Simulation summary

cubic Pb7Tl (space group Fm-3m), dilute Cu impurity; r2SCAN; solution enthalpy ΔH_sol of copper: 1.07 eV; solution enthalpy ΔH_sol of Cu at the solid solubility limit: 1.07 eV; Cu impurity relaxation volume Ω_rel: -9.7 Å³; enthalpy of solution at saturation relative to that from the pure element: 0.00 eV
orthorhombic B3NbW2 (space group Cmcm), dilute Cu impurity; r2SCAN; solution enthalpy ΔH_sol of copper: 1.38 eV; solution enthalpy ΔH_sol of Cu at the solid solubility limit: 1.38 eV; Cu impurity relaxation volume Ω_rel: -3.7 Å³; enthalpy of solution at saturation relative to that from the pure element: 0.00 eV
orthorhombic B2CrTa (space group Cmcm), dilute Cu impurity; r2SCAN; solution enthalpy ΔH_sol of copper: 1.56 eV; solution enthalpy ΔH_sol of Cu at the solid solubility limit: 1.56 eV; Cu impurity relaxation volume Ω_rel: 1.1 Å³; enthalpy of solution at saturation relative to that from the pure element: 0.00 eV